{"compound": "MnP-type RhGe", "method": "PET-OMat-S (machine-learned potential)", "conventional cell volume (8 atoms) [Å³]": 124.2}
{"compound": "CoScAlO4", "space_group": "P2/m, no. 10", "method": "r2SCAN+U", "volume of the unit cell [Å³]": 151.9, "number of atoms in the cell": 14, "volume per atom [Å³]": 10.85}
{"compound": "CaMgGe2O6", "space_group": "R-3, no. 148", "method": "PBE", "unit cell volume (hexagonal axes) [Å³]": 377.8, "number of atoms in the cell": 30}
{"compound": "In3NPAs", "space_group": "P3m1", "method": "r²SCAN", "unit-cell volume (6 atoms) [Å³]": 138.0, "volume per atom [Å³]": 23.00}
{"compound": "InBPSb", "space_group": "P3m1, no. 156", "method": "BEEF-vdW", "unit-cell volume (Z = 1) [Å³]": 90.16}
{"compound": "NaCu6As2Se", "space_group": "Cm, no. 8", "method": "r²SCAN", "cell volume [Å³]": 690.0, "number of atoms in the cell": 40, "volume per atom [Å³]": 17.25}
{"compound": "spinel MnNi2O4", "method": "PBEsol", "remark": "not the ground state", "unit cell volume (Z = 8) [Å³]": 537.0, "volume per atom [Å³]": 9.589}
{"compound": "SrAl2ZrO6", "space_group": "R32, no. 155", "method": "LAK", "cell volume V (hexagonal axes, Z = 3) [Å³]": 312.3, "volume per atom [Å³]": 10.41}
{"compound": "InGaAsSb", "space_group": "P3m1", "method": "LDA", "volume of the conventional unit cell (8 atoms) [Å³]": 222.3}
{"compound": "Ta3Nb3Pd2", "space_group": "R32", "method": "PBEsol", "cell volume V (hexagonal axes) [Å³]": 405.4, "number of atoms in the cell": 24}
{"compound": "IrPt", "space_group": "R-3m, no. 166", "method": "r²SCAN", "unit cell volume (hexagonal axes) [Å³]": 88.38, "number of formula units Z": 3, "volume per atom [Å³]": 14.73}
{"compound": "SrPt2Cd2", "space_group": "I4/mmm, no. 139", "method": "r²SCAN", "conventional cell volume [Å³]": 226.1, "number of formula units Z": 2}